{"compound": "Ba4O3S", "space_group": "Pm-3m", "method": "DFT-PBEsol", "remark": "doubtful: the cell and its end members may not have kept one structure", "energy relative to the composition-weighted average of BaS and BaO in their Fm-3m forms [meV atom⁻¹]": 193.1}